First-principles data

[r2SCAN] Li1 Na1 O2 [P6_3/mmc, No. 194] (remark: doubtful: two programs disagree under PBEsol): birefringence (ne − no) = 0.148